DFT results

Formula & Space group & Functional & Remark & Total spin moment [μB/formula unit] \\
\hline
Pd3NiZn2 & P4/mmm & DFT (PBEsol) & another spin order may be lower & 0.64 \\
Hg3Tl7 & P63mc & DFT (r2SCAN) & - & 0.00 \\
monoclinic KIO₃ & No. 11 & DFT (r2SCAN) & - & 0.00 \\
tetragonal BaCrNiAs₂ (barium chromium nickel arsenide) & No. 119 & optPBE-vdW & - & 1.99 \\
rhombohedral Sc₂S (scandium sulfide) & No. 166 & r²SCAN+rVV10 & - & 0.00 \\
trigonal PdPtMnTe₆ (palladium platinum manganese telluride) & No. 149 & DFT (PBEsol) & another spin order may be lower & 2.70 \\
Ta6PdBiSe & P4mm & rev-vdW-DF2 & - & 0.00 \\
orthorhombic Lu₃GaO₆ (lutetium gallium oxide) & No. 36 & hybrid DFT (HSE06) & - & 0.00 \\
triclinic Na₄SrLa₃Ta₂V₆O₂₄ & No. 1 & DFT (r2SCAN) & - & 7.00 \\
MnAl₂O₄ spinel & No. 227 & r²SCAN+U & - & 0.00 \\
rhombohedral GaAlO₃ (gallium aluminum oxide) & No. 161 & r²SCANh & - & 0.00 \\
YCoH4 & Cmcm & DFT (r2SCAN) & - & 0.00 \\
triclinic W₂MoO₇ (tungsten molybdenum oxide) & No. 2 & r²SCAN+U+rVV10 & the magnetic order is undecided & 0.00 \\
rhombohedral TaV₂MoO₆ (tantalum vanadium molybdenum oxide) & No. 146 & DFT (r2SCAN) & doubtful: the cells may differ in a second way, such as a distortion that only some of them made, so their differences needn't come from the stated change; other calculations of this phase find no net moment & 4.95 \\
orthorhombic LuBiSnO₆ (lutetium bismuth tin oxide) & No. 33 & r²SCAN+rVV10 & - & 0.00 \\
trigonal Pt₃Bi₄Te₂ (platinum bismuth telluride) & No. 157 & r²SCAN+D4 & - & 0.00 \\
cubic Nb₆AuIn intermetallic & No. 200 & DFT (r2SCAN) & - & 0.00 \\
triclinic Nd₂MoO₄(SeO₃)₂ & No. 2 & DFT (r2SCAN) & 4f moments left out & 0.00 \\
rhombohedral AgScS₂ (silver scandium sulfide) & No. 160 & DFT (r2SCAN) & - & 0.00 \\
TeCl6 & R-3 & r²SCAN+D4 & - & 0.00 \\
tetragonal MnP₂O₆ & No. 121 & DFT (PBE) & - & 0.00 \\
orthorhombic LaCoNi₄ intermetallic & No. 65 & DFT (r2SCAN) & - & 3.20 \\
orthorhombic MgZn₂Te₃ (magnesium zinc telluride) & No. 44 & DFT (r2SCAN) & - & 0.00 \\
perovskite KZnF₃ & No. 221 & HSE06+D3 & - & 0.00 \\